Calculated properties

Task: estimate the DFT-r2SCAN result for VScN2 in Fd-3m.
Answer: unit-cell volume (64 atoms) 643.2 Å³

Task: estimate the PET-OMat-S (machine-learned potential) result for AlPd2Ca2 in Fdd2.
Answer: unit-cell volume 894.8 Å³ and number of formula units Z 8

Task: estimate the r²SCAN+U result for Na4SrFe3P4O16 in Pm.
Answer: unit-cell volume (28 atoms) 329.6 Å³ and volume per atom 11.77 Å³

Task: estimate the DFT-r2SCAN result for Pt3KB2 in P6/mmm.
Answer: unit-cell volume (6 atoms) 87.84 Å³

Q: What does SOGGA give for Al4Cu3Ni in P4/mmm?
A: The unit-cell volume (Z = 1) is 99.92 Å³ and the volume per atom is 12.49 Å³.

Task: estimate the DFT-HSE06 result for AlInTlAgF6 in F-43m.
Answer: unit-cell volume (40 atoms) 634.0 Å³

Task: estimate the DFT-PBEsol result for MnHfSr2O6 in I4/m.
Answer: unit-cell volume (Z = 2) 243.6 Å³ and volume per atom 12.18 Å³

Task: estimate the DFT-PBEsol result for Cd3PSb in Pmm2.
Answer: unit-cell volume (5 atoms) 131.0 Å³